GaCoFe$_{14}$ in Cmmm by r²SCAN with spin–orbit coupling => magnetic anisotropy constant K 0.39 MJ/m³, magnetocrystalline anisotropy (MCA) 0.030 meV per magnetic atom, magnetic anisotropy field H$_K$ 0.41 T, magnetic hardness parameter κ 0.29, upper limit of the energy product 640 kJ/m³, spin magnetisation 2.38 T